Ni3Ti-type TiPt<sub>3</sub>; r2SCAN; energy above the ground-state hull: 0.0 meV/atom; cohesion energy: 6.35 eV/atom; total DOS at the Fermi energy: 0.24 per eV per atom; band value of the electronic specific heat coefficient: 2.28 mJ/(mol K²); density ρ: 17.44 g/cm3; ΔE<sub>f</sub> with SOC: -0.897 eV/atom
manganese ditelluride (MnTe2) in R-3m; r2SCAN+rVV10; energy above the ground-state hull: 46 meV/atom; cohesion energy: 3.19 eV/atom; total DOS at the Fermi energy: 0.31 per eV per atom; band value of the electronic specific heat coefficient: 2.22 mJ/(mol K²); density ρ: 5.93 g/cm3; ΔE<sub>f</sub> with SOC: -0.366 eV/atom; vs expt.: MnTe2 (Pa-3): density = 6.15 g/cm³ (from lattice constant), formation enthalpy = -125.6 kJ/mol